First-principles data

| crystal | space group | case | method | remark | theoretical VBM–CBM gap [eV] | lab value |
|---|---|---|---|---|---|---|
| Cd6S2Se3Te(10-10) slab | P31m, No. 157 | thickness t = 19.3 Å | r2SCAN | - | 1.63 | - |
| WAcN3 | R3c, No. 161 | - | HSE06 | - | 1.84 | - |
| rock-salt AgBr | Fm-3m | - | HSE06 | - | 2.03 | band gap = 2.68 eV (indirect) |
| Cr2RhTe6 | P-31m | - | HSE06 | - | 0.00 | - |
| YGa | Cmcm | +2% uniaxial strain along [100] | r2SCAN | - | 0.00 | - |
| RuBaPF | P4/nmm, No. 129 | +2% [100] uniaxial strain, lateral dimensions fixed | PBEsol | - | 0.00 | - |
| RbCeHg2I8 | P-1 | - | r2SCAN+U | - | 1.82 | - |
| ZnRhCa(010) slab | Pnma, No. 62 | thickness t = 13.1 Å | r2SCAN+rVV10 | - | 0.00 | - |
| CrHoO4 | I4122, No. 98 | - | HSE06 | 4f levels left out | 1.96 | - |
| Sr5P9 | Fdd2, No. 43 | - | HSE06 | - | 0.00 | - |
| anatase (TiO2) | - | - | r2SCAN | - | 2.53 | band gap = 3.3 eV (anatase, 298 K, stated as direct) |
| Zr4PdAg | Cmmm | - | HSE06 | - | 0.00 | - |